DFT results

Crystal & Symmetry & Theory & Result \\
\hline
Ti6Fe5 & Immm & r²SCAN & Re(ε) at 633 nm 15; optical dielectric constant (imaginary part, 633 nm) 33 \\
LiScC & F$\bar{4}$3m, no. 216 & GGA-PBEsol & softest optical mode frequency at q = 0 (negative if unstable) 463.1 cm-1; Δn (n$_{e}$ − n$_{o}$) 0.000 \\
CsYTe$_{3}$O$_{8}$ & R$\bar{3}$, no. 148 & HSE & calculated lowest direct bandgap 4.73 eV; calculated E$_{g}$^SOC 4.62 eV; calculated smallest direct gap including spin–orbit coupling (SOC) 4.70 eV \\
ordered SnSe$_{0.25}$S$_{0.75}$ & Pmn2$_{1}$, no. 31 & r2SCAN+rVV10 & per-atom electron population of the occupied Sn(5s) states 1.8; VBM-referenced center of mass of the occupied Sn 5s partial DOS -5.76 eV; per-atom electron population of the occupied Sn(5p) states 1.7; per-atom electron population of the occupied Se(4p) states 4.5; VBM-referenced center of mass of the occupied Se 4p partial DOS -3.02 eV; per-atom electron population of the occupied S(3p) states 4.6 \\